{"compound": "iridium trisilicide", "space_group": "P6₃mc", "method": "SCAN", "volume of the conventional unit cell (8 atoms) [Å³]": 121.0, "volume per atom [Å³]": 15.13}
{"compound": "MgMn₄Ta₄Nb₄O₂₄", "space_group": "P2", "method": "r2SCAN+U", "volume of the conventional unit cell (Z = 1) [Å³]": 435.9}
{"compound": "SrLa₄Y₃Se₈", "space_group": "R3̄m", "method": "r2SCAN+rVV10", "volume of the conventional unit cell (hexagonal axes, 48 atoms) [Å³]": 1271}
{"compound": "Ba₂TeSe₂S", "space_group": "P1", "method": "r²SCAN", "volume of the conventional unit cell (6 atoms) [Å³]": 207.9, "volume per atom [Å³]": 34.64}
{"compound": "ordered ZrHg₀.₂Zn₀.₈", "space_group": "R3̄m", "method": "r²SCAN", "volume of the conventional unit cell (hexagonal axes, 30 atoms) [Å³]": 571.5}
{"compound": "HfSnSe₄", "space_group": "P4̄m2", "method": "MACE-MPA-0 (machine-learned potential)", "volume of the conventional unit cell [Å³]": 153.9, "number of formula units Z": 1}
{"compound": "α-ZrNI", "space_group": "Pmmn", "method": "vdW-DF3-opt2", "volume of the conventional unit cell (6 atoms) [Å³]": 144.5}
{"compound": "AuIn₂Sn₂Sb", "space_group": "R3̄m", "method": "PBEsol", "volume of the conventional unit cell (hexagonal axes, Z = 3) [Å³]": 449.6}
{"compound": "TaTiSi₄", "space_group": "Amm2", "method": "PBE", "volume of the conventional unit cell (Z = 2) [Å³]": 177.0}
{"compound": "Mn4Ru8Sb3As", "space_group": "Pm-3m", "method": "MACE-MPA-0 (machine-learned potential)", "volume of the conventional unit cell (16 atoms) [Å³]": 236.4, "volume per atom [Å³]": 14.78}
{"compound": "CaScMg₄", "space_group": "C2/m", "method": "r²SCAN", "volume of the conventional unit cell (Z = 2) [Å³]": 305.0}
{"compound": "SrAl₄", "space_group": "I4/mmm", "method": "revPBE+D3(BJ)", "volume of the conventional unit cell (10 atoms) [Å³]": 210.4, "volume per atom [Å³]": 21.04}